Computed values

compound & space group & case & method & remark & result \\
\hline
Li4CuNi3O8 & C2/m & - & r2SCAN+U & - & energy above the convex hull 29 meV/atom; crystal density 4.81 g/cc \\
Ni12Sc2P7 & No. 174 & - & r2SCAN & - & theoretical Eg 0.00 eV \\
Cd2HgO3 & No. 166 & interstitial mercury & r2SCAN with HSE06 band edges & further charges may be stable & ZPL (h⁺ capture at q = 0) 1.06 eV; relaxation energy for hole capture in charge state 0 0.29 eV; avg. phonon energy (h⁺ capture at q = 0) 35 meV; classical energy barrier for hole capture by multiphonon emission at charge 0 0.50 eV; peak photon energy emitted if hole capture by the 0 charge state is radiative 0.77 eV; emission FWHM at 300 K for hole capture in charge state 0 0.31 eV \\
Cu2BaF8 & No. 5 & T/K = 300 & r2SCAN & - & median mean free path Λ of thermal energy carriers 6.6 nm; thermal-conductivity-weighted median phonon group velocity 1.9 km s⁻¹; median τph (heat carriers) 2.9 ps \\
Ir7Ru3Re2 & No. 38 & - & the RPA on the volume (on r2SCAN's orbitals) & - & volume in the random-phase approximation 14.13 Å³ per atom \\
PtBiO3 & No. 11 & - & r2SCAN & - & elastic stiffness C44 63.5 GPa; elastic stiffness C55 50.4 GPa; elastic stiffness C66 47.0 GPa; elastic stiffness C15 6.9 GPa; elastic stiffness C25 -0.4 GPa; elastic stiffness C35 29.3 GPa \\
trimanganese tellurate (Mn3TeO6) & No. 146 & (01-12) surface & r2SCAN+U & may be polar & surface formation energy 0.92 J/m² \\
SbO2F & No. 9 & substitutional molybdenum impurity at the antimony site & r2SCAN with HSE06 band edges & further charges may be stable & emission FWHM at 300 K for hole capture in charge state 0 0.71 eV \\
Ga3PtPdRhSc3 & No. 174 & - & r2SCAN & - & shear elastic modulus 40.8 GPa; elastic modulus 110 GPa; Poisson's ratio ν 0.35; crystal density 8.14 g/cc; bulk modulus (K) 118 GPa; universal anisotropic index 1.3 \\
GaNa2KO3 & No. 62 & T/K = 300 & r2SCAN & - & wavenumber below which modes carry 50% of the heat in a polycrystal with 100 nm grains 61 cm-1; wavenumber below which modes carry 90% of the heat in a polycrystal with 100 nm grains 294 cm-1 \\
CdSb2 & No. 14 & - & r2SCAN's bands fitted to HSE06's (with spin-orbit coupling) & - & band-gap energy of the bands employed, from HSE06 with spin-orbit coupling (SOC) 0.61 eV \\
TlCd3C4O12 & No. 155 & - & r2SCAN shifted to the HSE06 gap & - & theoretical absorption onset energy minus bandgap 0.11 eV; direct absorption onset at α = 10 μm⁻¹ 1.22 eV; direct-transition absorption coefficient α(589 nm) 5.4 per μm; ideal solar cell efficiency for a 0.5 μm thick absorber with direct absorption only 20.5 % \\